DFT results

We ran r2SCAN on HfRu3Ga2 (space group P-3m1) and found that its density is 11.80 g/cm³, its energy above competing phases is -30 meV/atom, its cohesive energy is 5.74 eV/atom and its states at Fermi level is 0.59 per eV per atom.
We ran r2SCAN+U on Co3TiO8 (space group P63mc) and found that its electron density of states mass is 19 m_e, its effective density of conduction states at 300 K is 2.1e+21 per cm³, its distance to the next conduction band of its spin is 0.00 eV, its hole mass is 18 m_e, its hole density of states mass is 22 m_e and its effective density of valence states at 300 K is 2.7e+21 per cm³.
When Zr2Ni9In (space group P4/mmm) is calculated with r2SCAN, the mean Bader basin volume (Zr) is 12.0 Å³, the mean Bader basin volume (Ni) is 12.7 Å³ and the mean Bader basin volume (In) is 14.1 Å³.
We ran PBEsol on cobalt distannide (CoSn2) (space group Fm-3m) (+1% biaxial strain in the (001) plane, other dimensions held) and found that its lowest optical phonon at the zone centre (negative if imaginary) is 137.1 cm⁻¹.
We ran r2SCAN on Rh2Cu2Zn3 (space group R-3m) and found that its interband ε2 (0.5 eV) is 76, its interband ε2 (0.75 eV) is 46, its interband ε2 (1 eV) is 29, its interband ε2 (1.25 eV) is 19, its interband ε2 (1.5 eV) is 17 and its interband ε2 (2 eV) is 17.
We ran r2SCAN on CaLa2NpN4 (space group Fmm2) and found that its sizes of spin moments (with spin-orbit coupling, Np) is 2.31 μB and its net spin moment (with spin-orbit coupling) is 2.84 μB per formula unit.
When La2AtBr5 (space group Pm) is calculated with r2SCAN+rVV10, the electron mass (at 3° from [101]) is 21 m_e and the electron mass (at 6° from [10−1]) is 23 m_e.
When ordered Hf0.5Ti0.5Cu2 (space group Cmmm) is calculated with r2SCAN, the Neel temperature is 128 K, the mean field temperature is 146 K and the magnon bandwidth is 99 meV.
We ran r2SCAN+rVV10 with HSE06 band edges on β-PbF2(111) deposited on cubic GaAs(111)A, coincidence cell 3 and found that its valence offset (film less substrate) is -3.99 eV and its conduction offset (film less substrate) is 0.133 eV.
When CaCu2Al2 (space group P4/nmm) is calculated with r2SCAN, the resistivity times mean free path along worst axis is 20.3 ×10⁻¹⁶ Ω m².
We ran r2SCAN+rVV10 on Cc Cu2SiSe3(010) on Ia-3 Dy2O3(110) and found that its work of separation is 1.51 J/m², its shortest distance across is 1.65 Å and its interface dipole is 2.98 eV.
When CrPS3 (space group Pnma) is calculated with r2SCAN+rVV10, the bulk modulus is 29 GPa.